Computed values

[r²SCAN] cubic perovskite CsCdF₃: M_tot per f.u. = 0.00 μ_B
[r2SCAN+U] Cr2(BO3)F3 in P2/c: M_tot per f.u. = 3.00 μ_B
[GGA-PBEsol] TiW₂O₆ (titanium tungsten oxide) in P4₂/mnm, no. 136: M_tot per f.u. = 0.00 μ_B
[r²SCAN] Cu₃NbS₄ (copper niobium sulfide) in I-4, no. 82: M_tot per f.u. = 0.00 μ_B
[r2SCAN+rVV10] ThIrCl (thorium iridium chloride) in P-3m1, no. 164: M_tot per f.u. = 0.00 μ_B
[r2SCAN+rVV10] AgGaSnO2 in P-3m1: M_tot per f.u. = 0.00 μ_B
[HSE] Sr2AlNbO6 in Fm-3m: M_tot per f.u. = 0.00 μ_B
[r2SCANh] CsRu(PO₄)₂ in C2/m, no. 12: M_tot per f.u. = 0.00 μ_B
[PBE+U] CdFeOS in R3m, no. 160 (remark: another spin order may be lower): M_tot per f.u. = 3.98 μ_B
[GGA-PBE] intermetallic Lu₂Pt₂Pb in P4/mbm, no. 127: M_tot per f.u. = 0.00 μ_B
[r²SCAN] intermetallic Mg₅RhPd₅Pb in Cmmm, no. 65: M_tot per f.u. = 0.00 μ_B
[GGA-PBE] ZnCr2Se4 in Fd-3m: M_tot per f.u. = 6.00 μ_B
[optB86b-vdW] BiBr (bismuth bromide) in P-3m1, no. 164: M_tot per f.u. = 0.00 μ_B
[LDA] ZrReS2Te2 in P-6m2: M_tot per f.u. = 0.00 μ_B
[r2SCAN+U] CuZn₂SeO₆ in C2/c, no. 15: M_tot per f.u. = 0.00 μ_B
[r²SCAN] Na₅OsO₆ (sodium osmium oxide) in C2/m, no. 12: M_tot per f.u. = 0.00 μ_B
[r2SCAN+rVV10] NiSnSe (nickel tin selenide) in Pca2₁, no. 29: M_tot per f.u. = 0.00 μ_B
[r²SCAN] HfTaNiP (hafnium tantalum nickel phosphide) in P2₁/m, no. 11: M_tot per f.u. = 0.00 μ_B
[r²SCAN] CuSi2 in P-3: M_tot per f.u. = 0.00 μ_B
[r²SCAN] BaFeN₂ (barium iron nitride) in C2/c, no. 15: M_tot per f.u. = 0.00 μ_B
[r²SCAN] MgV₂Mo₆S₁₆ (magnesium vanadium molybdenum sulfide) in Pnnm, no. 58: M_tot per f.u. = 0.00 μ_B
[HISS] RbFeSe₂ (rubidium iron selenide) in I-4m2, no. 119 (remark: not the ground state; doubtful: the cell isn't fully relaxed): M_tot per f.u. = 5.0 μ_B
[HSE] chalcopyrite ZnGeP₂: M_tot per f.u. = 0.00 μ_B
[r²SCAN] Sr₃Al₂As₄ (strontium aluminum arsenide) in C2/c, no. 15: M_tot per f.u. = 0.00 μ_B
[r2SCAN+rVV10] LaInTe₂ (lanthanum indium telluride) in R-3m, no. 166: M_tot per f.u. = 0.00 μ_B
[RPBE] intermetallic CoNiCu in P3m1, no. 156 (remark: other calculations of this phase find no net moment): M_tot per f.u. = 2.25 μ_B
[r²SCAN] BaIn₂Ge₆As₂ in R-3m, no. 166: M_tot per f.u. = 0.00 μ_B
[GGA-PBE] LiCoPdF₆ (lithium cobalt palladium fluoride) in R3, no. 146: M_tot per f.u. = 2.00 μ_B
[r2SCAN+rVV10] Na₂PdBr₅ (sodium palladium bromide) in C2/c, no. 15: M_tot per f.u. = 0.00 μ_B
[r²SCAN] intermetallic HfW₈Al in P4/m, no. 83: M_tot per f.u. = 0.00 μ_B
[r²SCAN] ZrTa2C2 in P-3m1: M_tot per f.u. = 0.00 μ_B
[PBE+U] Na6CuCrF12 in R-3 (remark: another spin order may be lower): M_tot per f.u. = 5.0 μ_B